DFT results

| Compound | Space group | Theory | Ta 5d partial density of states at the Fermi level per eV per Ta atom | V 3d partial density of states at the Fermi level per eV per V atom | Ru 4d partial density of states at the Fermi level per eV per Ru atom |
|---|---|---|---|---|---|
| Ta4VRu5 | P4/mmm, No. 123 | r2SCAN | 0.91 | 1.04 | 0.66 |